Simulation summary

Ni5PdTe8 (space group F-43m) / MACE-MPA-0 (machine-learned potential) / unit cell volume (Z = 4): 1264 Å³
Cu2LaSrSb2 (space group P-3m1) / r²SCAN / unit cell volume: 153.0 Å³ / number of formula units Z: 1
Rb3KF8 (space group Immm) / GGA-PBEsol / unit cell volume: 432.6 Å³ / number of formula units Z: 2
AuWHf2 (space group P4/mmm) / vdW-DF3-opt2 / unit cell volume: 74.23 Å³ / number of formula units Z: 1
TiZnY2O6 (space group R-3) / r2SCAN+D3(BJ)-ATM / unit cell volume (hexagonal axes): 343.8 Å³ / number of formula units Z: 3
CuFCl (space group F-43m) / PET-OMat-S (machine-learned potential) / unit cell volume: 174.6 Å³ / number of atoms in the cell: 12 / volume per atom: 14.55 Å³
AlZn2MgCa (space group I-4m2) / r²SCAN / unit cell volume: 205.9 Å³ / number of atoms in the cell: 10
GaIn3B2As6 (space group P3m1) / r²SCAN / unit cell volume: 269.7 Å³ / number of atoms in the cell: 12
VZrHfN3 (space group P3m1) / GGA-PBE (remark: doubtful) / unit cell volume (Z = 1): 65.46 Å³ / volume per atom: 10.91 Å³
Hg4Cd2Se3S3 (space group P1) / r²SCAN / unit cell volume: 330.2 Å³ / number of atoms in the cell: 12
Ti5Ru6As (space group Immm) / r2SCAN+D3(BJ) / unit cell volume (24 atoms): 335.8 Å³
HfNi2Te2 (space group R-3m) / r²SCAN / unit cell volume (hexagonal axes): 334.1 Å³ / number of formula units Z: 3 / volume per atom: 22.27 Å³
Ga2InP2As (space group Imm2) / r²SCAN / unit cell volume: 273.7 Å³ / number of atoms in the cell: 12 / volume per atom: 22.81 Å³
YScGa2O6 (space group P-3m1) / GGA-PBEsol / unit cell volume (Z = 1): 116.3 Å³
PbAuCa2 (space group P4/mmm) / r²SCAN / unit cell volume: 105.7 Å³ / number of formula units Z: 1
SnIn2 (space group C2/m) / vdW-DF3-opt2 / unit cell volume (12 atoms): 322.9 Å³